Computed values

Y5Co2Bi in I4/mcm; DFT (PBEsol); lowest Drude plasma frequency in any crystal direction: 2.10 eV; intraband plasma frequency maximised over crystal directions: 2.29 eV; root-mean-square band velocity at E_F: 1.98 10⁵ m/s; resistivity scaling figure of merit ρ_0 × λ: 20.9 10⁻¹⁶ Ω m²; ρλ along the best axis: 20.2 10⁻¹⁶ Ω m²; resistivity scaling figure of merit ρ_0 × λ (worst axis): 22.3 10⁻¹⁶ Ω m²